Within HSE12s, LiLa2CuO2S2 (space group P-4m2) is found to have a volume of the unit cell of 136.9 Å³ and a number of formula units Z of 1.

Lu2AsBi (space group P4/nmm) was studied in HSE06, where its volume of the conventional unit cell equals 242.2 Å³ and its number of atoms in the cell equals 8.